mercury selenide (Pmmn) / r2SCAN+rVV10 / calculated band gap 0.0 eV; vs measured: HgSe (F-43m): band gap 0.0 eV (zero-gap material)
CsAs2Se4 (P-1) / r2SCAN+rVV10 shifted to the HSE06 gap / refractive index at long wavelengths 3.04 / electronic permittivity 9.22 / refractive index at 589 nm 3.92 / birefringence at long wavelengths 0.755 / birefringence at 589 nm 1.535 / onset of direct absorption at 1 per μm 2.14 eV
R-3m PtCoO2(01-12)/P42/mnm magnesium antimonate (001), coincidence cell 2 / r2SCAN+rVV10 with HSE06 band edges (remark: this method failed a lab check: a barrier's change between two metals on one substrate) / electron barrier 1.06 eV / hole barrier 2.21 eV
P3N3Br3F3 (Cmc21) / r2SCAN+rVV10 / mean Bader basin volume (P) 4.9 Å³ / mean Bader basin volume (N) 19.4 Å³ / mean Bader basin volume (Br) 37.4 Å³ / mean Bader basin volume (F) 16.6 Å³